{"compound": "Li₄Sb₂Sr", "space_group": "R3̄m, no. 166", "system": "strained +4.5% in shear between [11̄00] and [0001]", "method": "PBEsol", "lowest ω_opt(Γ) (< 0 if imaginary) [cm^-1]": 64.63}
{"compound": "BaCaTe₃Zn", "space_group": "Cmcm, no. 63", "method": "r2SCAN", "lowest ω_opt(Γ) (< 0 if imaginary) [cm^-1]": 29.32, "mean high-frequency relative permittivity": 6.391, "polarization-averaged long-wavelength refractive index": 2.528}
{"compound": "Cl₆LiRbSn", "space_group": "P312, no. 149", "system": "(0001) in-plane biaxial strain of +1.6%", "method": "r2SCAN", "lowest ω_opt(Γ) (< 0 if imaginary) [cm^-1]": 45.15}
{"compound": "Al₂Ga₂NP₃", "space_group": "P3m1, no. 156", "method": "SevenNet-0 (machine-learned potential)", "lowest ω_opt(Γ) (< 0 if imaginary) [cm^-1]": 63.41}
{"compound": "Cd₃PbSe₄", "space_group": "Pmmm, no. 47", "method": "PBEsol", "lowest ω_opt(Γ) (< 0 if imaginary) [cm^-1]": 38.75}
{"compound": "Al₂As₃Ga₂P", "space_group": "R3m, no. 160", "method": "PBEsol", "lowest ω_opt(Γ) (< 0 if imaginary) [cm^-1]": 54.04}
{"compound": "1T-HfS2", "space_group": "P-3m1", "method": "LDA", "lowest ω_opt(Γ) (< 0 if imaginary) [cm^-1]": 154.5}
{"compound": "Cd₄PbSeTe₄", "space_group": "I4/mmm, no. 139", "system": "in the PbSn₄SeTe₄ lattice", "method": "r2SCAN", "lowest ω_opt(Γ) (< 0 if imaginary) [cm^-1]": -44.47}